Calculated properties

formula & space group & system & method & result \\
\hline
tetragonal Te$_{2}$Tl & I4/mmm, no. 139 & - & r²SCAN+rVV10 & minimum plasma energy over polarizations 0.44 eV; solar absorptivity of a planar surface 32 %; Q$_{LSP}$ (−ε′/ε″) at 633 nm 2.69; 633 nm reflectivity 72 %; visible light transmittance of a film 10 nm thick 79 %; 633 nm reflectivity contrast between light polarizations 60 points \\
orthorhombic AlGaLi & Cmcm, no. 63 & wavelength: 286, thickness: 10 & GGA-PBE & minimum plasma energy over polarizations 7.08 eV; 286 nm reflectivity 83 %; Q$_{LSP}$ (−ε′/ε″) at 286 nm 2.96; L* value 89; color coordinate a* -2; b* value -5 \\
tetragonal MgNb$_{2}$Si$_{2}$ & P4/mbm, no. 127 & wavelength: 633, thickness: 10 & GGA-PBEsol & minimum plasma energy over polarizations 2.75 eV; principal plasma energy ratio ħω_p,mid/ħω_p,max 0.60; 633 nm reflectivity 46 %; Q$_{LSP}$ (−ε′/ε″) at 633 nm 0.00; L* value 76; color coordinate a* -4 \\
KBa2Bi3O9 & P-3m1 & - & r²SCAN & minimum plasma energy over polarizations 3.56 eV; solar absorptivity of a planar surface 50 %; Q$_{LSP}$ (−ε′/ε″) at 633 nm 0.00; 633 nm reflectivity 1 %; visible light transmittance of a film 10 nm thick 90 %; 633 nm reflectivity contrast between light polarizations 1 points \\
monoclinic Mo$_{3}$Sn$_{4}$Y$_{2}$ & P2$_{1}$/c, no. 14 & wavelength: 190, thickness: 10 & r²SCAN & minimum plasma energy over polarizations 1.35 eV; principal plasma energy ratio ħω_p,mid/ħω_p,max 0.93; 190 nm reflectivity 46 %; Q$_{LSP}$ (−ε′/ε″) at 190 nm 0.19; L* value 75; color coordinate a* -1 \\
monoclinic GeLi$_{3}$N$_{2}$Sr & P2$_{1}$/m, no. 11 & wavelength: 633, thickness: 10 & r²SCAN+rVV10 & minimum plasma energy over polarizations 0.40 eV; spectral width of the transparent region above the lowest plasmon frequency 0.80 eV; 633 nm reflectivity 34 %; Q$_{LSP}$ (−ε′/ε″) at 633 nm 0.00; L* value 54; color coordinate a* 14 \\
trigonal BrFRb$_{3}$ & P3m1, no. 156 & - & r²SCAN & minimum plasma energy over polarizations 0.07 eV; solar absorptivity of a planar surface 64 %; Q$_{LSP}$ (−ε′/ε″) at 633 nm 0.00; 633 nm reflectivity 15 %; visible light transmittance of a film 10 nm thick 85 % \\
cubic ordered LiCd$_{0.5}$Zn$_{0.5}$ & F$\bar{4}$3m, no. 216 & - & r²SCAN+rVV10 & minimum plasma energy over polarizations 7.81 eV; solar absorptivity of a planar surface 16 %; Q$_{LSP}$ (−ε′/ε″) at 555 nm 4.99; 555 nm reflectivity 89 %; visible light transmittance of a film 10 nm thick 62 %; 555 nm reflectivity contrast between light polarizations 0 points \\